Crystal	Space group	Functional	Bulk modulus [GPa]
Ti5N6	C2/m	r²SCAN	254
Ta2NbSb	P42/mmc	r²SCAN	193
Ti4Ba2O9F2	C2/m	r²SCAN	136
Ca3Ag2Ga9	Immm	r²SCAN	66